Computed values

Formula & Symmetry & Case & Functional & Remark & Result \\
\hline
InTiF$_6$ & P-1 & - & r²SCAN+U & - & volume 14.1 Å³ per atom \\
NiPd6Pt2 & C2/m & - & r2SCAN & - & energy of formation -0.03 eV per atom \\
Mn3Ge5 & P-4n2 & - & r2SCAN & - & electrons per atom (filled shells, Mn 3d) 5.9; band centre from the Fermi level (filled shells, Mn 3d) -2.41 eV; electrons per atom (filled shells, Ge 4s) 1.5; band centre from the Fermi level (filled shells, Ge 4s) -8.53 eV; electrons per atom (filled shells, Ge 4p) 2.8; band centre from the Fermi level (filled shells, Ge 4p) -3.85 eV \\
Rh$_8$Sn & I4/mmm & 119Sn Mössbauer spectroscopy & r2SCAN & - & isomer shift against CaSnO3 or SnO2 (Sn) 1.23 mm/s; quadrupole splitting (Sn) -0.16 mm/s; field gradient Vzz (Sn) 1.94 ×10²¹ V/m²; field gradient's asymmetry (Sn) 0.00 \\
GdVO4 & P4/nbm & - & r2SCAN & - & largest spin moment within a sphere 6.90 μB \\
ZnInPSe & R3m & (11-23)-oriented surface & r²SCAN+rVV10 & may be polar & surface energy 0.92 J/m² \\
single-layer α-In$_2$Se$_3$ (octahedral indium down) in contact with iron (100) & - & - & r²SCAN+rVV10 with HSE06 band edges & the sheet didn't stay whole; this method failed a lab check: a barrier's change between two contacts, against spectra & electron barrier 0.259 eV; hole barrier 1.28 eV \\
Ba$_2$TeSe$_2$ & I4/mmm & P incorporated on the Se sublattice, in the growth that favours it most & r²SCAN+rVV10 with HSE06 band edges & - & formation energy with Fermi level in mid gap 2.05 eV \\
SrPd$_2$F$_8$ & C2/m & - & r²SCAN and HSE06 & - & static permittivity 6.2 \\
Na$_2$PuSbSe$_4$ & P2/m & - & r²SCAN+rVV10 & - & electrons per atom (filled shells, Se 4p) 4.7; band centre from the valence band top (filled shells, Se 4p) -2.57 eV \\
Ta$_8$VC$_4$S$_8$ & R-3m & - & r2SCAN & - & mean Bader basin volume (Ta) 11.5 Å³; mean Bader basin volume (V) 10.7 Å³; mean Bader basin volume (C) 11.9 Å³; mean Bader basin volume (S) 22.2 Å³ \\
Ti4MnRu3 & P4/mmm & - & r2SCAN & - & interband ε2 (0.5 eV) 54; interband ε2 (0.75 eV) 33; interband ε2 (1 eV) 29; interband ε2 (1.25 eV) 27; interband ε2 (1.5 eV) 26; interband ε2 (2 eV) 31 \\